[r²SCAN+rVV10] lutetium thiophosphate (P-1, triclinic): electron mass (at 19° from [110]) = 0.59 m_e, electron mass (at 20° from [1−10]) = 0.72 m_e, electron mass (at 18° from c) = 3.1 m_e
[r²SCAN] La-Mg-Au-Al compound La3Mg2Au3Al (Amm2, orthorhombic): volume = 24.7 Å³/atom
[r²SCAN with HSE06 band edges] Hf2Ni/6H-SiC(000-1) contact (remark: this method failed its lab check): electron barrier = 1.56 eV, hole barrier = 1.35 eV
[r²SCAN] La4Pd12Sn (Im-3m): calculated band gap = 0.00 eV
[r²SCAN+rVV10] K2TlPaS4 (potassium thallium protactinium sulfide) (P2/m, monoclinic): field gradient Vzz (Tl) = -5.78 ×10²¹ V/m², field gradient's asymmetry (Tl) = 0.73, field gradient Vzz (Pa) = 29.2 ×10²¹ V/m², field gradient's asymmetry (Pa) = 0.91
[r²SCAN] C2GaPTi4 (P-6m2, hexagonal): permittivity at 633 nm (ε1) = 6.2, permittivity at 633 nm (ε2) = 18
[HSE] CuCdAlS3 (copper cadmium aluminum sulfide) (Cm, monoclinic), -1% biaxial strain in the (001) plane: calculated smallest direct gap = 1.965 eV, energy relative to the unstrained cell = 1.255 meV/atom, mean in-plane stress, positive in tension = -0.980 GPa
[r²SCAN] Li4PdHfO6 (C2): energy above hull = 23 meV/atom, cohesive energy = 5.02 eV/atom, density = 5.95 g/cm³, formation energy with spin-orbit coupling = -2.203 eV/atom
[r²SCAN+rVV10] I4/mmm Ba4As2O(001) with a P42/mnm MgSb2O6(001) overlayer: work of separation = 1.84 J/m², shortest distance across = 2.48 Å, interface dipole = 1.64 eV
[r²SCAN+U+rVV10] TlMoCl6 (R-3m): mean spins with what they induce (Mo) = 1 μB
[r²SCAN+rVV10] CsCl-type CuSc: shear modulus = 46 GPa, Young's modulus = 119 GPa
[r²SCAN+rVV10] Ca3DySb3 (calcium dysprosium antimonide) (Cc, monoclinic): electrons per atom (filled shells, Dy 5d) = 2.0, electrons per atom (filled shells, Sb 5s) = 1.7, band centre from the valence band top (filled shells, Sb 5s) = -8.93 eV, electrons per atom (filled shells, Sb 5p) = 4.6, band centre from the valence band top (filled shells, Sb 5p) = -2.05 eV
[r²SCAN] Al3PAs2 (P3m1): lattice constant a = 3.965 Å, lattice constant c = 9.714 Å, density = 3.287 g/cm³, mean distance to the nearest neighbour = 2.412 Å, shortest distance from P to its first shell of neighbours = 2.372 Å, longest distance from P to its first shell of neighbours = 2.407 Å
[r²SCAN] Hf-Fe-Al compound Hf2FeAl3 (R-3m, rhombohedral): net moment = 0.31 μB/atom
[HSE06 with spin–orbit coupling] Na2Cu4S3 (sodium copper sulfide) (C2/m, monoclinic): undoped conductivity over relaxation time (600 K) = 0.0023 ×10¹⁸ per Ω m s, undoped conductivity over relaxation time (900 K) = 0.052 ×10¹⁸ per Ω m s
[r²SCAN] Mg3Ga2O6 (magnesium gallium oxide) (R3m, rhombohedral), -2.4% biaxial strain in the (0001) plane, other dimensions held: lowest optical phonon at the zone centre (negative if imaginary) = 61.74 cm⁻¹, mean electronic relative permittivity = 3.254, long-wavelength refractive index (mean over directions) = 1.804, birefringence (extraordinary less ordinary index) = -0.044